First-principles data

Compound  System  Theory  Remark  SD of vertical charge transition level from E$_{VBM}$ across defect sites (q: +1 → 0) [eV]  SD of vertical charge transition level from E$_{VBM}$ across defect sites (q: 0 → +1) [eV]  SD of vertical charge transition level from E$_{VBM}$ across defect sites (q: 0 → -1) [eV]  SD of vertical charge transition level from E$_{VBM}$ across defect sites (q: -1 → 0) [eV]
amorphous SiO2  P on O's site  HSE06  this method missed its lab check; a learned potential made the glass; HSE06 spreads holes too much in silica  0.51  0.28  0.13  0.17